DFT results

The (100) surface of ErRu2Si2 (space group I4/mmm) (6.2 Å thick film) was studied in PBEsol, where its net moment equals 0.51 μB per atom. Within r²SCAN, La3O (space group P63/mcm) is found to have a net moment of 0.05 μB per atom. Within r²SCAN, La5In2Sn2 (space group Cmce) is found to have a net moment of 0.17 μB per atom. Within r²SCAN+rVV10, Pa2O3(OH)4·5H2O (space group C2) is found to have a net moment of 0.00 μB per atom. Within r²SCAN, ordered Ba0.5Ca0.5Pd2Si2 (space group C2) is found to have a net moment of 0.00 μB per atom. Cr2GeC (space group R-3m) was studied in r²SCAN, where its net moment equals 0.00 μB per atom. Sr3SiO5 (space group I4/mcm) was studied in r²SCAN0, where its net moment equals 0.00 μB per atom. Within r²SCAN, Mo4B (space group P4/mmm) is found to have a net moment of 0.00 μB per atom.